* monoclinic K3Tl2InO6 [C2/m]: DFT-r2SCAN electron mass (along a) 0.31 m_e, electron mass (along b) 0.31 m_e, electron mass (normal to the ab plane) 0.43 m_e
* cubic MnPd2In [Fm-3m], +2% biaxial strain parallel to (001): DFT-PBEsol density of states within about 0.2 eV of the Fermi level 0.512 states/eV per atom, mean Fermi velocity 6.398 10⁵ m/s, spin polarisation near the Fermi level -25.95 %, largest spin moment on one atom 3.862 μB, magnetocrystalline anisotropy (positive for an easy axis) 0.031 meV/atom, magnetocrystalline anisotropy per volume (positive for an easy axis) 0.314 MJ/m³ [experimental value: unstrained MnPd2In (cubic, Fm-3m): ordered moment = 4.3 μB (for Mn, 4.2 K)]